Computed values

crystal, case, theory, remark, result
amorphous zirconium-oxygen (33.3 at.% Zr and 66.7 at.% O), "point defect Se_Zr, ⟨…⟩ over sites", hybrid DFT (HSE06), this method failed its lab check; a learned potential made the glass, "defect U_eff, charge state +1 -1.04 eV; defect U_eff, charge state 0 2.96 eV"
amorphous aluminum-oxygen (40 at.% Al and 60 at.% O), "point defect Br_O, ⟨…⟩ over sites", hybrid DFT (HSE06), this method failed its lab check; a learned potential made the glass; only 2 of 6 sites gave a value, "defect U_eff, charge state 0 -0.74 eV"
"amorphous silicon-nitrogen-oxygen (36.4 at.% Si, 18.2 at.% N and 45.5 at.% O)", "point defect Cu_i, ⟨…⟩ over sites", hybrid DFT (HSE06), this method failed its lab check in oxides; a learned potential made the glass; HSE06 spreads holes too much in silica, "defect U_eff, charge state +1 3.95 eV; defect U_eff, charge state 0 -1.00 eV"
amorphous La2O3, "Sb on La's site, mean over sites", hybrid DFT (HSE06), this method failed its lab check; a learned potential made the glass, "defect U_eff, charge state +1 -1.81 eV; defect U_eff, charge state 0 2.49 eV"